Within DFT (r2SCAN), Rb$_{2}$Zr$_{3}$OF$_{12}$ (space group R$\bar{3}$m, no. 166) (evaluated at temperature T = 300 K) is found to have a cubic forces at classical thermal displacements percent of harmonic of 16, a four phonon percent of heat carrying phonons scattering of 10 and a tunnelling percent of conductivity of 32.

Within DFT (r2SCAN), Ba$_{4}$InNbO$_{8}$ (space group Cmmm, no. 65) (evaluated at temperature T = 300 K) is found to have a cubic forces at classical thermal displacements percent of harmonic of 16, a four phonon percent of heat carrying phonons scattering of 14 and a tunnelling percent of conductivity of 12.

Within DFT (r2SCAN), K3Cu2O4 (space group Cmcm) (at 300 K) is found to have a cubic forces at classical thermal displacements percent of harmonic of 21, a four phonon percent of heat carrying phonons scattering of 10 and a tunnelling percent of conductivity of 13.

BaSc$_{2}$(P$_{2}$O$_{7}$)$_{2}$ (space group P$\bar{1}$, no. 2) (evaluated at temperature T = 600 K) was studied in DFT (r2SCAN), where its cubic forces at classical thermal displacements percent of harmonic equals 18, its four phonon percent of heat carrying phonons scattering equals 18 and its tunnelling percent of conductivity equals 33.

GaSe (space group C2/m, no. 12) (evaluated at temperature T = 300 K) was studied in r²SCAN+rVV10, where its cubic forces at classical thermal displacements percent of harmonic equals 17, its four phonon percent of heat carrying phonons scattering equals 7 and its tunnelling percent of conductivity equals 1.

Within r²SCAN+U, Ni$_{2}$ScSbO$_{6}$ (space group R3, no. 146) (evaluated at temperature T = 300 K) is found to have a cubic forces at classical thermal displacements percent of harmonic of 14, a four phonon percent of heat carrying phonons scattering of 3 and a tunnelling percent of conductivity of 2.

melanothallite (Cu$_{2}$OCl$_{2}$) (evaluated at temperature T = 600 K) was studied in DFT (r2SCAN), where its cubic forces at classical thermal displacements percent of harmonic equals 29, its four phonon percent of heat carrying phonons scattering equals 27 and its tunnelling percent of conductivity equals 14.

Within DFT (r2SCAN), CaAl2Se2S2 (space group Cccm) (at 300 K) is found to have a cubic forces at classical thermal displacements percent of harmonic of 17, a four phonon percent of heat carrying phonons scattering of 13 and a tunnelling percent of conductivity of 10.

AlCrGeO6 (space group P42nm) (at 300 K) was studied in r²SCAN+U, where its cubic forces at classical thermal displacements percent of harmonic equals 14, its four phonon percent of heat carrying phonons scattering equals 3 and its tunnelling percent of conductivity equals 3.

Sr$_{4}$FeRuO$_{8}$ (space group Cmmm, no. 65) (evaluated at temperature T = 300 K) was studied in r²SCAN+U, where its cubic forces at classical thermal displacements percent of harmonic equals 15, its four phonon percent of heat carrying phonons scattering equals 13 and its tunnelling percent of conductivity equals 11.

Within DFT (r2SCAN), AgAuSe$_{4}$ (space group P2/c, no. 13) (evaluated at temperature T = 600 K) is found to have a cubic forces at classical thermal displacements percent of harmonic of 28, a four phonon percent of heat carrying phonons scattering of 24 and a tunnelling percent of conductivity of 19.

full-Heusler Fe$_{2}$TaAl (space group Fm$\bar{3}$m, no. 225) (evaluated at temperature T = 300 K) was studied in DFT (r2SCAN), where its cubic forces at classical thermal displacements percent of harmonic equals 9, its four phonon percent of heat carrying phonons scattering equals 1 and its tunnelling percent of conductivity equals 0.00.

CaFeF5 (space group P21/c) (at 300 K) was studied in r²SCAN+U, where its cubic forces at classical thermal displacements percent of harmonic equals 20, its four phonon percent of heat carrying phonons scattering equals 24 and its tunnelling percent of conductivity equals 43.

Within r²SCAN+U, CuFeAsO$_{6}$ (space group C2/c, no. 15) (evaluated at temperature T = 600 K) is found to have a cubic forces at classical thermal displacements percent of harmonic of 19, a four phonon percent of heat carrying phonons scattering of 14 and a tunnelling percent of conductivity of 11.

Ca$_{3}$P$_{2}$ (space group Ia$\bar{3}$, no. 206) (evaluated at temperature T = 300 K) was studied in r²SCAN+rVV10, where its cubic forces at classical thermal displacements percent of harmonic equals 18, its four phonon percent of heat carrying phonons scattering equals 3 and its tunnelling percent of conductivity equals 9.

TlScTe$_{2}$ (space group R$\bar{3}$m, no. 166) (evaluated at temperature T = 300 K) was studied in r²SCAN+rVV10, where its cubic forces at classical thermal displacements percent of harmonic equals 23, its four phonon percent of heat carrying phonons scattering equals 16 and its tunnelling percent of conductivity equals 6.